According to r²SCAN+SOC, positive charge carriers (holes) in ZnAl2B28 (space group #1) (remark: The undoped crystal's own electrons and holes change the coefficient by 10 μV/K or more up to 10¹⁹ per cm³ at 900 K, and the second set's often at heavier doping and lower temperature too. Those values hang on the gap, and on giving electrons and holes the same relaxation time. r2SCAN usually makes a gap too narrow. HSE06 gives these bands a gap of 1.27 eV) has a Seebeck coefficient at 300 K and a carrier concentration of 1e+18 cm⁻³ of 576 μV/K, a Seebeck coefficient at 300 K and a carrier concentration of 1e+19 cm⁻³ of 378 μV/K, a Seebeck coefficient at 300 K and a carrier concentration of 1e+20 cm⁻³ of 188 μV/K and a Seebeck coefficient at 300 K and a carrier concentration of 1e+21 cm⁻³ of 50 μV/K.

According to r²SCAN+SOC, holes in NaCuO (space group I4/mmm) (remark: The holes are so heavy that they may hop rather than move in bands, which the calculation assumes) has a Seebeck coefficient at 900 K and a carrier concentration of 1e+18 cm⁻³ of 864 μV/K, a Seebeck coefficient at 900 K and a carrier concentration of 1e+19 cm⁻³ of 675 μV/K, a Seebeck coefficient at 900 K and a carrier concentration of 1e+20 cm⁻³ of 477 μV/K and a Seebeck coefficient at 900 K and a carrier concentration of 1e+21 cm⁻³ of 280 μV/K.

At the r²SCAN with HSE06's shift level, Sn0.39In0.38Hf0.23Ox glass (remark: a learned potential made the glass) shows a real part of the refractive index at 633 nm of 2.073.

At the PBEsol level, Mg3ZnS4 (space group #121) (at the lattice parameters of Mg3ZnSe4) shows a lowest optical phonon frequency at Γ (imaginary shown as negative) of 114.0 cm⁻¹, a mean clamped-ion dielectric constant of 4.594, a n_∞ (orientational average) of 2.143 and an optical anisotropy Δn (n_e − n_o) of 0.002.

At the r²SCAN shifted to the HSE06 gap+SOC level, AgBi(SO4)2 (space group R-3) shows a n_o(589 nm) of 1.90 and a n (E ∥ c, λ = 589 nm) of 1.92.

At the r²SCAN level, Ca2RuO4 (dicalcium ruthenate) (space group #139) shows a shear modulus of 77.4 GPa, a tensile modulus of 200 GPa, a Poisson ratio (ν) of 0.29, a density ρ of 4.62 g/cm^3, a hydrostatic bulk modulus of 161 GPa and a Ranganathan–Ostoja-Starzewski anisotropy index of 1.0.

At the r²SCAN level, Ta2Bi (space group #129) shows a shear modulus of 27 GPa and a tensile modulus of 70 GPa.

According to r²SCAN, BaCaSi2 (space group Amm2) has a N(E_F) of 0.30 per eV per atom.

At the r²SCAN+SOC level, HoP5 (holmium pentaphosphide) (space group #11) (remark: The undoped crystal's own electrons and holes change the coefficient by 10 μV/K or more up to 10¹⁹ per cm³ at 600 K and up to 10²⁰ at 900 K, and the second set's often at heavier doping and lower temperature too. Those values, of which some even have their sign reversed, hang on the gap, and on giving electrons and holes the same relaxation time. r2SCAN usually makes a gap too narrow. In the DFT code and without spin-orbit coupling, HSE06 gives these bands a gap of 0.67 eV) shows an intrinsic S at 300 K of -130 μV/K, an intrinsic S at 600 K of -110 μV/K and an intrinsic S at 900 K of -110 μV/K.

According to r²SCAN, Pt3Sb2 (space group #72) has a formation energy from the elements of -0.38 eV/atom.

According to HSE06, the (100) surface of Y5SiSe4 (space group #87) (9.0 Å slab) has a calculated electronic band gap of 0.00 eV.

At the r²SCAN level, PmHoO2Te (space group #11) shows an electron effective mass along an axis tilted 6 degrees from [10−1] of 0.44 m_e, a conduction-band effective mass along b of 0.67 m_e and an electron effective mass along an axis tilted 14 degrees from [101] of 0.96 m_e.

At the r²SCAN level, Rh5IrPt2 (space group #139) shows an elastic constant C11 of 451 GPa, an elastic constant C12 of 216 GPa, an elastic constant C13 of 209 GPa, an elastic constant C33 of 436 GPa, an elastic constant C44 of 164 GPa and an elastic constant C66 of 190 GPa.

According to r²SCAN, Ca2NiCu4Ga3 (space group #115) has an ε_2^inter(0.5 eV) of 87, an ε_2^inter(0.75 eV) of 40, an ε_2^inter(1 eV) of 28, an ε_2^inter(1.25 eV) of 24, an ε_2^inter(1.5 eV) of 21 and an ε_2^inter(2 eV) of 12.

According to r²SCAN, ZnRh2O4 (zinc rhodate) (space group #227) has a r2SCAN Boltzmann-transport lattice thermal conductivity κ_l along the best-conducting direction at 300 K of 52.38 W/m-K.

According to r²SCAN, the (10-10) surface of Hf2Hg (space group #194) has an E_surf of 1.42 J/m².